First-principles data

monoclinic CdPb3Sn2S6 (space group #6)
functional: DFT-PBE
cell volume V (12 atoms): 306.8 Å³

monoclinic ordered Ga0.125Al0.875P (space group #6)
functional: DFT-r2SCAN
volume of the conventional unit cell (16 atoms): 328.5 Å³
volume per atom: 20.53 Å³

rhombohedral Cd7S6Se (space group #160)
functional: BEEF-vdW
cell volume (hexagonal axes): 1141 Å³
number of atoms in the cell: 42

GeSi5N8 (space group I-4)
functional: PET-OMat-S (machine-learned potential)
conventional cell volume: 281.7 Å³
number of formula units Z: 2

tetragonal BaLaCu2O5 (space group #123)
functional: DFT-r2SCAN
cell volume V (Z = 2): 243.0 Å³

trigonal Mg2PdAl6 (space group #164)
functional: DFT-r2SCAN
unit cell volume: 160.6 Å³
number of formula units Z: 1

rhombohedral V2Mn3Si (space group #166)
functional: r2SCAN+rVV10
remark: doubtful
unit-cell volume (hexagonal axes): 224.5 Å³
number of atoms in the cell: 18

monoclinic Mn2FeReO8 (space group #3)
functional: r2SCAN+U
cell volume V: 126.4 Å³
number of formula units Z: 1
volume per atom: 10.53 Å³